P-type transport in monoclinic CdSeO<sub>4</sub>·H<sub>2</sub>O (space group No. 14) was studied in r²SCAN + SOC, where its maximum power factor divided by relaxation time at 300 K equals 5.6 ×10¹⁰ W/(m K² s), its maximum power factor divided by relaxation time at 600 K equals 7.7 ×10¹⁰ W/(m K² s) and its maximum power factor divided by relaxation time at 900 K equals 8.6 ×10¹⁰ W/(m K² s).

Within r²SCAN + SOC, free carriers (electrons) in cubic AlGa<sub>7</sub>As<sub>8</sub> (space group No. 216) is found to have a maximum power factor divided by relaxation time at 300 K of 7.1 ×10¹⁰ W/(m K² s), a maximum power factor divided by relaxation time at 600 K of 24 ×10¹⁰ W/(m K² s) and a maximum power factor divided by relaxation time at 900 K of 54 ×10¹⁰ W/(m K² s).

Within r²SCAN + SOC, free carriers (electrons) in rhombohedral CuBiP<sub>2</sub>Se<sub>6</sub> (space group No. 148) (remark: The undoped crystal's own electrons and holes change the coefficient by 10 μV/K or more up to 10¹⁸ per cm³ at 900 K, and the second set's often at heavier doping and lower temperature too. Those values hang on the gap, and on giving electrons and holes the same relaxation time. r2SCAN usually makes a gap too narrow) is found to have a maximum power factor divided by relaxation time at 300 K of 8.2 ×10¹⁰ W/(m K² s), a maximum power factor divided by relaxation time at 600 K of 16 ×10¹⁰ W/(m K² s) and a maximum power factor divided by relaxation time at 900 K of 18 ×10¹⁰ W/(m K² s).

Free carriers (electrons) in trigonal MgCa<sub>2</sub>BaSi<sub>2</sub>O<sub>8</sub> (space group No. 164) was studied in HSE06 + SOC, where its maximum power factor divided by relaxation time at 300 K equals 2.7 ×10¹⁰ W/(m K² s), its maximum power factor divided by relaxation time at 600 K equals 8.8 ×10¹⁰ W/(m K² s) and its maximum power factor divided by relaxation time at 900 K equals 17 ×10¹⁰ W/(m K² s).